Within HSE06+D3, HgI2 in Ibam is found to have a total magnetic moment of 0.00 μB per formula unit.

MnCrGe2 in Fm-3m was studied in DFT-PBE (remark: another spin order may be lower), where its total magnetic moment equals 2.82 μB per formula unit.